Simulation summary

crystalline Ta$_{3}$HfN$_{4}$/amorphous HfO$_{2}$, with 4.5 O/nm² at the interface was studied in DFT-r2SCAN (remark: a learned potential made the glass; this method failed its lab check), where its effective work function equals 4.263 eV.
tetragonal BeCdGe$_{2}$As$_{4}$ (I$\bar{4}$) was studied in DFT-r2SCAN, where its rms displacement along one axis at 298 K (Be) equals 0.105 Å, its rms displacement along one axis at 298 K (Cd) equals 0.109 Å, its rms displacement along one axis at 298 K (Ge) equals 0.088 Å and its rms displacement along one axis at 298 K (As) equals 0.089 Å.
Within DFT-r2SCAN, orthorhombic Ga$_{4}$Al$_{3}$Sb$_{4}$As$_{3}$ (Imm2) is found to have a bulk modulus of 61 GPa.
monoclinic Pd$_{8}$AuBi$_{2}$ (C2/m) was studied in DFT-r2SCAN, where its plasma frequency equals 3.54 eV, its rms Fermi velocity equals 4.32 ×10⁵ m/s, its resistivity times mean free path equals 18.3 ×10⁻¹⁶ Ω m², its lowest plasma frequency equals 3.13 eV, its highest plasma frequency equals 3.75 eV and its resistivity times mean free path along best axis equals 16.4 ×10⁻¹⁶ Ω m².
Within DFT-r2SCAN, tetragonal Ba$_{2}$Sc$_{2}$O$_{5}$ (P4/mmm) is found to have a density of 5.23 g/cm³, an energy above competing phases of 48 meV/atom and a cohesive energy of 6.32 eV/atom.
Within DFT-r2SCAN, monoclinic strontium cadmium tungsten oxide (Sr2CdWO6) (P21/c) is found to have an energy of formation of -2.63 eV per atom.
VTiCN (P2/m) was studied in PET-OMat-S (machine-learned potential), where its lowest optical phonon at the zone centre (negative if imaginary) equals -62.75 cm⁻¹.
monoclinic YSc$_{2}$H$_{3}$I$_{6}$ (Cm) was studied in HISS+SOC (remark: doubtful), where its mean electron mass equals 0.99 electron masses.
Within DFT-r2SCAN, Y5In2As (I4/mcm) is found to have a width of hyperbolic range of 0.00 eV and a mean interband ε2 from 800 to 2500 nm of 27.
Within DFT-r2SCAN, the (100) facet of tetragonal Cs$_{4}$TeS (P4/mmm) is found to have a surface energy of 0.17 J/m².
a film of FeSi (100) [P2$_{1}$3] on Ca$_{4}$P$_{2}$O (001) [I4/mmm] was studied in r²SCAN+rVV10 with HSE06 band edges, where its valence offset (film less substrate) equals 0.45 eV and its conduction offset (film less substrate) equals -0.13 eV.
Within r²SCAN+rVV10, hexagonal FrAs$_{4}$O$_{6}$At (P6/mmm) is found to have a distance to the next valence band of 1.23 eV.
A Nb-on-Hf substitution in orthorhombic-I hafnium dioxide was studied in r²SCAN with HSE06 band edges, where its emission width at 300 K (hole capture at charge 0) equals 0.63 eV.
Within r²SCAN+rVV10, monoclinic Cs$_{2}$PaI$_{2}$Br$_{4}$ (C2/m) is found to have a mean electron mass of 9.10 electron masses.
Within r²SCAN+rVV10, rhombohedral Ta$_{2}$VSe$_{2}$S$_{4}$ (R3m) is found to have a field gradient Vzz (V) of -5.42 ×10²¹ V/m², a field gradient's asymmetry (V) of 0.00, a quadrupole coupling size (V) of 6.82 MHz and a highest NQR line (V) of 1.46 MHz.
monoclinic LiMnI$_{4}$ (P2/m) was studied in DFT-HSE06, where its theoretical band gap equals 0.00 eV.